ZrAu₄ in I4/m by PET-OMAD-S (machine-learned potential) -> conventional cell volume 174.9 Å³, number of atoms in the cell 10
Sn₄Se₅ in I4/m by HSE06 -> conventional cell volume (18 atoms) 493.9 Å³